[r2SCAN] cubic Ca8N4S (space group F-43m): isochoric heat capacity (50 K) = 49 J/(mol K), isochoric heat capacity (100 K) = 143 J/(mol K), isochoric heat capacity (200 K) = 247 J/(mol K), isochoric heat capacity (298 K) = 285 J/(mol K), isochoric heat capacity (600 K) = 313 J/(mol K), isochoric heat capacity (1000 K) = 320 J/(mol K)
[r2SCAN] hexagonal La2O2S (space group P-3m1): isochoric heat capacity (50 K) = 22.5 J/(mol K), isochoric heat capacity (100 K) = 59.5 J/(mol K), isochoric heat capacity (200 K) = 97.0 J/(mol K), isochoric heat capacity (298 K) = 110.0 J/(mol K), isochoric heat capacity (600 K) = 120.5 J/(mol K), isochoric heat capacity (1000 K) = 123.5 J/(mol K)
[r²SCAN+rVV10] orthorhombic Ba4TeS3 (space group Cmmm): isochoric heat capacity (50 K) = 92.8 J/(mol K), isochoric heat capacity (100 K) = 156.0 J/(mol K), isochoric heat capacity (200 K) = 186.4 J/(mol K), isochoric heat capacity (298 K) = 193.6 J/(mol K), isochoric heat capacity (600 K) = 198.4 J/(mol K), isochoric heat capacity (1000 K) = 199.2 J/(mol K)
[r2SCAN] orthorhombic YbPdGa2 (space group Cmcm): isochoric heat capacity (50 K) = 43.6 J/(mol K), isochoric heat capacity (100 K) = 76.8 J/(mol K), isochoric heat capacity (200 K) = 92.8 J/(mol K), isochoric heat capacity (298 K) = 96.4 J/(mol K), isochoric heat capacity (600 K) = 98.8 J/(mol K), isochoric heat capacity (1000 K) = 99.6 J/(mol K)
[r2SCAN] tetragonal Na5Tm4Si4O16F (space group I-4): isochoric heat capacity (50 K) = 90 J/(mol K), isochoric heat capacity (100 K) = 252 J/(mol K), isochoric heat capacity (200 K) = 447 J/(mol K), isochoric heat capacity (298 K) = 549 J/(mol K), isochoric heat capacity (600 K) = 678 J/(mol K), isochoric heat capacity (1000 K) = 720 J/(mol K)
[r2SCAN] triclinic Li2UMo2O10 (space group P-1): isochoric heat capacity (50 K) = 61 J/(mol K), isochoric heat capacity (100 K) = 140 J/(mol K), isochoric heat capacity (200 K) = 234 J/(mol K), isochoric heat capacity (298 K) = 282 J/(mol K), isochoric heat capacity (600 K) = 340 J/(mol K), isochoric heat capacity (1000 K) = 362 J/(mol K)
[r2SCAN] rhombohedral Tl2AcPu3O12 (space group R-3m): isochoric heat capacity (50 K) = 121 J/(mol K), isochoric heat capacity (100 K) = 211 J/(mol K), isochoric heat capacity (200 K) = 320 J/(mol K), isochoric heat capacity (298 K) = 373 J/(mol K), isochoric heat capacity (600 K) = 425 J/(mol K), isochoric heat capacity (1000 K) = 439 J/(mol K)
[r²SCAN+rVV10] Sr2ZnSbP (space group P21/m): isochoric heat capacity (50 K) = 52.5 J/(mol K), isochoric heat capacity (100 K) = 90.0 J/(mol K), isochoric heat capacity (200 K) = 112.5 J/(mol K), isochoric heat capacity (298 K) = 119.0 J/(mol K), isochoric heat capacity (600 K) = 123.0 J/(mol K), isochoric heat capacity (1000 K) = 124.0 J/(mol K)
[r2SCAN] orthorhombic ScNbCo2Bi2 (space group Pmn21): isochoric heat capacity (50 K) = 39.0 J/(mol K), isochoric heat capacity (100 K) = 91.2 J/(mol K), isochoric heat capacity (200 K) = 130.2 J/(mol K), isochoric heat capacity (298 K) = 140.4 J/(mol K), isochoric heat capacity (600 K) = 147.0 J/(mol K), isochoric heat capacity (1000 K) = 148.8 J/(mol K)
[r²SCAN+rVV10] orthorhombic YAsTe (space group Pnma): isochoric heat capacity (50 K) = 27.0 J/(mol K), isochoric heat capacity (100 K) = 54.6 J/(mol K), isochoric heat capacity (200 K) = 68.7 J/(mol K), isochoric heat capacity (298 K) = 72.0 J/(mol K), isochoric heat capacity (600 K) = 74.1 J/(mol K), isochoric heat capacity (1000 K) = 74.7 J/(mol K)
[r2SCAN] tetragonal Hf5Te4 (space group I4/m): isochoric heat capacity (50 K) = 97.2 J/(mol K), isochoric heat capacity (100 K) = 173.7 J/(mol K), isochoric heat capacity (200 K) = 209.7 J/(mol K), isochoric heat capacity (298 K) = 217.8 J/(mol K), isochoric heat capacity (600 K) = 223.2 J/(mol K), isochoric heat capacity (1000 K) = 224.1 J/(mol K)
[r2SCAN] tetragonal NaAgO (space group I4/mmm): isochoric heat capacity (50 K) = 19.5 J/(mol K), isochoric heat capacity (100 K) = 37.8 J/(mol K), isochoric heat capacity (200 K) = 57.3 J/(mol K), isochoric heat capacity (298 K) = 65.1 J/(mol K), isochoric heat capacity (600 K) = 72.0 J/(mol K), isochoric heat capacity (1000 K) = 73.8 J/(mol K)
[r2SCAN] half-Heusler ThPtSn: isochoric heat capacity (50 K) = 38.1 J/(mol K), isochoric heat capacity (100 K) = 61.5 J/(mol K), isochoric heat capacity (200 K) = 71.1 J/(mol K), isochoric heat capacity (298 K) = 73.2 J/(mol K), isochoric heat capacity (600 K) = 74.4 J/(mol K), isochoric heat capacity (1000 K) = 74.7 J/(mol K)
[r²SCAN+rVV10] triclinic In2SiS3 (space group P-1): isochoric heat capacity (50 K) = 59.4 J/(mol K), isochoric heat capacity (100 K) = 92.4 J/(mol K), isochoric heat capacity (200 K) = 121.2 J/(mol K), isochoric heat capacity (298 K) = 133.8 J/(mol K), isochoric heat capacity (600 K) = 145.2 J/(mol K), isochoric heat capacity (1000 K) = 148.2 J/(mol K)
[r2SCAN] trigonal Li2BaMg(PO4)2 (space group P-3): isochoric heat capacity (50 K) = 27 J/(mol K), isochoric heat capacity (100 K) = 88 J/(mol K), isochoric heat capacity (200 K) = 181 J/(mol K), isochoric heat capacity (298 K) = 235 J/(mol K), isochoric heat capacity (600 K) = 307 J/(mol K), isochoric heat capacity (1000 K) = 332 J/(mol K)
[r²SCAN+U] rhombohedral NiAuF6 (space group R-3): isochoric heat capacity (50 K) = 32.8 J/(mol K), isochoric heat capacity (100 K) = 83.2 J/(mol K), isochoric heat capacity (200 K) = 142.4 J/(mol K), isochoric heat capacity (298 K) = 168.0 J/(mol K), isochoric heat capacity (600 K) = 190.4 J/(mol K), isochoric heat capacity (1000 K) = 196.0 J/(mol K)